DFT results

CsTa3O8 in R-3c, temperature: 300, mass of: Cs, mass: 300.0 by Boltzmann equation in r²SCAN, with Cs's mass set to 300 -> share of the lattice thermal conductivity that is tunnelling between modes at 300 K by the Boltzmann equation in r2SCAN, with one element's mass changed 10.97 %, share of the heat-carrying phonons' scattering that is by four-phonon collisions at 300 K by the Boltzmann equation in r2SCAN, with one element's mass changed 6.7 %, free path beyond which half of the heat is carried at 300 K by the Boltzmann equation in r2SCAN, with one element's mass changed 45.6 nm, lattice thermal conductivity along a at 300 K by the Boltzmann equation in r2SCAN, with one element's mass changed 1.21 W/(m K), lattice thermal conductivity along b at 300 K by the Boltzmann equation in r2SCAN, with one element's mass changed 1.21 W/(m K), lattice thermal conductivity along c at 300 K by the Boltzmann equation in r2SCAN, with one element's mass changed 2.47 W/(m K)
Mg5SnO4(BO3)2 in P2/m, monoclinic, temperature: 300, mass of: Sn, mass: 219.0 by Boltzmann equation in r²SCAN, with Sn's mass set to 219 -> share of the lattice thermal conductivity that is tunnelling between modes at 300 K by the Boltzmann equation in r2SCAN, with one element's mass changed 4.00 %, share of the heat-carrying phonons' scattering that is by four-phonon collisions at 300 K by the Boltzmann equation in r2SCAN, with one element's mass changed 8.0 %, free path beyond which half of the heat is carried at 300 K by the Boltzmann equation in r2SCAN, with one element's mass changed 30.6 nm, lattice thermal conductivity along a at 300 K by the Boltzmann equation in r2SCAN, with one element's mass changed 4.47 W/(m K), lattice thermal conductivity along b at 300 K by the Boltzmann equation in r2SCAN, with one element's mass changed 20.66 W/(m K), lattice thermal conductivity along c at 300 K by the Boltzmann equation in r2SCAN, with one element's mass changed 11.55 W/(m K)
Zn2GeSiN4 in P21, monoclinic, temperature: 300, mass of: Si, mass: 72.6 by Boltzmann equation in r²SCAN, with Si's mass set to 72.6 -> share of the lattice thermal conductivity that is tunnelling between modes at 300 K by the Boltzmann equation in r2SCAN, with one element's mass changed 0.36 %, share of the heat-carrying phonons' scattering that is by four-phonon collisions at 300 K by the Boltzmann equation in r2SCAN, with one element's mass changed 3.4 %, free path beyond which half of the heat is carried at 300 K by the Boltzmann equation in r2SCAN, with one element's mass changed 438.4 nm, lattice thermal conductivity along a at 300 K by the Boltzmann equation in r2SCAN, with one element's mass changed 53.94 W/(m K), lattice thermal conductivity along b at 300 K by the Boltzmann equation in r2SCAN, with one element's mass changed 61.62 W/(m K), lattice thermal conductivity along c at 300 K by the Boltzmann equation in r2SCAN, with one element's mass changed 54.12 W/(m K)